r²SCAN gives CuZn2GaS4 (space group I-42m) a C11 of 112 GPa, a C12 of 66.2 GPa, a C13 of 67.0 GPa, a C33 of 114 GPa, a C44 of 51.7 GPa and a C66 of 52.4 GPa. r2SCAN+rVV10 predicts that C3H5Cl3MnN2 (space group C2/c) has a C11 of 30.7 GPa, a C12 of 10.0 GPa, a C13 of 11.0 GPa, a C22 of 35.1 GPa, a C23 of 12.9 GPa and a C33 of 30.9 GPa. r²SCAN predicts that monoclinic AgTaO2F2 (space group P21/m) has a C44 of 11.8 GPa, a C55 of 18.2 GPa, a C66 of 27.2 GPa, a C15 of 7.6 GPa, a C25 of 10.6 GPa and a C35 of 18.0 GPa. r²SCAN predicts that cubic La6FeSn2 (space group Fm-3m) has a C11 of 55.2 GPa, a C12 of 33.0 GPa and a C44 of 34.2 GPa. r²SCAN predicts that Fe5Pd (space group Cmmm) has a C44 of 45.9 GPa, a C55 of 81.3 GPa and a C66 of 94.4 GPa. r²SCAN predicts that Re2P5 (space group P-1) has a C44 of 115 GPa, a C55 of 143 GPa, a C66 of 135 GPa, a C14 of -0.9 GPa, a C15 of -2.9 GPa and a C16 of -9.2 GPa. r²SCAN gives monoclinic LaMoN3 (space group C2/c) a C44 of 28.7 GPa, a C55 of 37.6 GPa, a C66 of 48.6 GPa, a C15 of 12.8 GPa, a C25 of 6.7 GPa and a C35 of 50.6 GPa. r2SCAN+U predicts that Ti2O3 (space group Immm) has a C44 of 41.7 GPa, a C55 of 141 GPa and a C66 of 88.5 GPa. r²SCAN gives tetragonal Ni2RhPt3 (space group P4/mmm) a C11 of 412 GPa, a C12 of 142 GPa, a C13 of 190 GPa, a C33 of 316 GPa, a C44 of 140 GPa and a C66 of 85.5 GPa. r²SCAN gives cubic MgZr7 (space group Fm-3m) a C11 of 113 GPa, a C12 of 68.8 GPa and a C44 of 39.7 GPa. r2SCAN+rVV10 gives monoclinic Pb2Zr3S8 (space group C2/m) a C44 of 26.9 GPa, a C55 of 25.5 GPa, a C66 of 6.3 GPa, a C15 of 1.7 GPa, a C25 of 2.7 GPa and a C35 of -3.1 GPa. r²SCAN predicts that triclinic LuMoO4Br (space group P-1) has a C45 of 1.2 GPa, a C46 of 1.4 GPa and a C56 of 5.7 GPa. r²SCAN predicts that Ca2PtCu3Ge4 (space group P-4m2) has a C11 of 130 GPa, a C12 of 52.6 GPa, a C13 of 82.5 GPa, a C33 of 147 GPa, a C44 of 28.0 GPa and a C66 of 26.2 GPa. r²SCAN gives monoclinic Sc3SbSe2 (space group C2/c) a C11 of 139 GPa, a C12 of 43.1 GPa, a C13 of 58.4 GPa, a C22 of 137 GPa, a C23 of 57.8 GPa and a C33 of 121 GPa. r²SCAN predicts that orthorhombic CrAl6 (space group Cmcm) has a C44 of 51.4 GPa, a C55 of 50.1 GPa and a C66 of 65.9 GPa. r²SCAN gives trigonal Y2Pd3PtIn2 (space group P3m1) a C11 of 171 GPa, a C12 of 102 GPa, a C13 of 83.9 GPa, a C33 of 154 GPa, a C44 of 34.4 GPa and a C14 of -0.7 GPa.